Ag3GeF7 (R3m, no. 160); DFT (PBEsol); conventional cell volume (hexagonal axes, 33 atoms): 425.8 Å³; volume per atom: 12.90 Å³
Al2RuBiO6 (R3, no. 146); AM05; cell volume V (hexagonal axes, 30 atoms): 315.9 Å³
TaZrGe2Sb2 (P4mm, no. 99); DFT (r2SCAN); unit cell volume (6 atoms): 120.4 Å³
NbTi3CN3 (R3m, no. 160); DFT (PBEsol); volume of the unit cell (hexagonal axes): 234.1 Å³; number of atoms in the cell: 24
Ti2Si (I4/mcm, no. 140); DFT (r2SCAN); cell volume V: 185.1 Å³; number of formula units Z: 4; volume per atom: 15.42 Å³
Cu3Ni4 (I4/mmm, no. 139); MACE-MPA-0 (machine-learned potential); cell volume (Z = 2): 159.3 Å³
AlCo3Ti2 (Cmmm, no. 65); DFT (PBEsol); unit cell volume: 147.4 Å³; number of formula units Z: 2
Zr2VMnGe2 (P-4m2); DFT (PBEsol) (remark: doubtful); conventional cell volume (Z = 1): 96.92 Å³; volume per atom: 16.15 Å³
ordered InSe0.5S0.5 (R3m, no. 160); PET-OMat-S+D3(BJ) (machine-learned potential); conventional cell volume (hexagonal axes): 332.4 Å³; number of atoms in the cell: 12
Cr2Ag2PS6 (C2/m, no. 12); DFT (r2SCAN); unit-cell volume (Z = 2): 428.6 Å³
CuSb2 (Pa-3); DFT (r2SCAN); volume of the unit cell (Z = 4): 267.8 Å³
Sr2SH2 (I4/mmm); DFT (PBEsol); unit cell volume (Z = 2): 183.3 Å³